Simulation summary

Calculations on glassy Fe-W-Ta (13 at.% W and 8 at.% Ta, balance Fe) with DFT-r2SCAN (remark: a learned potential made the glass; this method failed its lab check) yield a vibrational thermal conductivity at 300 K of 0.62 W/(m K).